Calculated properties

HSE06 hybrid DFT predicts that LuYPd4Al2 (P-6m2) has a calculated band gap of 0.00 eV. r2SCAN+rVV10 gives RbCrTe2 (P-3m1) a calculated band gap of 0.66 eV. r2SCAN meta-GGA predicts that OTi₃Zn₂ (P4₁32, cubic) has a calculated band gap of 0.00 eV. HSE06 hybrid DFT gives Al₃InPSb₃ (R3m, rhombohedral) (using the GaAl₃PSb₃ cell parameters) a calculated band gap of 1.14 eV. HSE06 hybrid DFT gives CuMo(110) surface (P4/mmm, tetragonal) (film thickness 9.0 Å) a calculated band gap of 0.00 eV. r2SCAN meta-GGA gives Li₂SeTa₂Te₃ (P3m1, trigonal) (under an applied pressure of 1 GPa) a calculated band gap of 0.71 eV. r2SCAN meta-GGA gives Al₂Ca₈Si (Immm, orthorhombic) a calculated band gap of 0.00 eV. DFT (PBEsol) gives Si₆VW₂ (Immm, orthorhombic) (+1.6% axial strain along [100] at fixed cross-section) a calculated band gap of 0.00 eV. HSE06 hybrid DFT predicts that Ca₂F₆Hg (Immm, orthorhombic) has a calculated band gap of 5.09 eV. DFT-LDA gives WNi4Al3 (I4/mmm) (+2% uniaxial strain along [001]) a calculated band gap of 0.00 eV. In experiments on unstrained HfSe2 (P-3m1), the band gap is 1.13 eV. r2SCAN0 predicts that CdI2-type hafnium diselenide (under biaxial strain of -2.4% in the (0001) plane) has a calculated band gap of 1.68 eV. WC predicts that Ag₂MgSiTe₄ (I4̄2m, tetragonal) (under biaxial strain of -3% in the (100) plane, other dimensions fixed) has a calculated band gap of 0.64 eV. HSE06 hybrid DFT gives F₅Na₂OV (P1, triclinic) a calculated band gap of 4.97 eV. r2SCAN meta-GGA gives Ir3Ge2 (Cmcm) a calculated band gap of 0.00 eV. HSE06 hybrid DFT predicts that C₂Cs₁₂Te₅ (P6̄2m, hexagonal) has a calculated band gap of 2.45 eV. HSE06 hybrid DFT gives Tl₂C₂O₄ (thallium oxalate) (P2₁/c, monoclinic) a calculated band gap of 4.05 eV.